First-principles data

Fd-3m La2Zr2O7 (110) deposited on P2_1/c Ba2TiO4 (10-1)
functional: r2SCAN+rVV10
ideal work of separation: 0.99 J/m2
minimum interfacial distance: 2.05 Å
interface dipole: 0.76 eV

Zr2VSe3S3 (P1, #1)
functional: rVV10
density of states within about 0.4 eV of the Fermi energy: 0.450 states/eV per atom
near-EF spin polarization: 76.76 %
G_Hill: 21.64 GPa
VRH Young's modulus: 54.30 GPa
max. Γ phonon freq. (computed cell): 310.6 cm⁻¹
maximum local spin moment: 1.130 μB

Sr2NBr (R-3m, #166), electrons in the conduction band
functional: HSE06+SOC
thermopower at 600 K for a doping level of 1e+18 cm⁻³: -602 μV/K
thermopower at 600 K for a doping level of 1e+19 cm⁻³: -406 μV/K
thermopower at 600 K for a doping level of 1e+20 cm⁻³: -222 μV/K
thermopower at 600 K for a doping level of 1e+21 cm⁻³: -78 μV/K

NbGaBa2O6 (Fm-3m, #225), O vacancy defect (Vac(O))
functional: HSE
E(+2/+1) - E_VBM: 3.32 eV
E_CBM - E(+2/+1): 1.49 eV
E(+1/0) - E_VBM: 3.40 eV
E_CBM - E(+1/0): 1.41 eV
E(0/-1) - E_VBM: 3.98 eV
E_CBM - E(0/-1): 0.83 eV

Sr2CuTeO6 (I4/m)
functional: r2SCAN+U
volumetric mass density: 6.11 g/cc
formation energy with respect to competing phases: -12 meV/atom

Sm6IO12 (R-3, #148)
functional: r²SCAN
I–O nearest-neighbor distance: 2.03 Å
Sm–O nearest-neighbor distance: 2.27 Å

Hf2VSeS5 (Cm, #8), 1 GPa
functional: rVV10
density of states within about 0.2 eV of the Fermi energy: 0.468 states/eV per atom
near-EF spin polarization: 93.97 %
maximum local spin moment: 1.110 μB

NbS2 (R-3m)
functional: rVV10
density of states within about 0.2 eV of the Fermi energy: 0.664 states/eV per atom
Fermi velocity averaged over the Fermi surface: 4.011 10⁵ m/s
G_Hill: 19.65 GPa
VRH Young's modulus: 51.63 GPa
elastic stiffness c11: 140.5 GPa
elastic stiffness c12: 35.35 GPa

BeCdS2 (Pna2_1, #33)
functional: r²SCAN
cV(298 K): 0.451 J/(g K)

AuNaF2 (P2_1/m, #11)
functional: HSE
remark: doubtful: it includes the strain energy of another functional's geometry
formation enthalpy: -1.59 eV/atom

BeHgS2 (I-42d, #122), Hg vacancy defect (Vac(Hg))
functional: r2SCAN with HSE06 band edges
remark: further charges may be stable
E(+4/+2) - E_VBM: 0.34 eV
E_CBM - E(+4/+2): 2.16 eV
E(+2/0) - E_VBM: 0.66 eV
E_CBM - E(+2/0): 1.84 eV
E(0/-2) - E_VBM: 0.79 eV
E_CBM - E(0/-2): 1.70 eV

Sr2CAs2ClBr (Cm, #8), -1% [010] uniaxial strain
functional: SevenNet-0+D3(BJ) (machine-learned potential)
remark: doubtful: it relaxed to a cell whose proportions differ from the given one's by over 8%
min. optical phonon freq. at Γ (imag. as negative): 49.02 cm⁻¹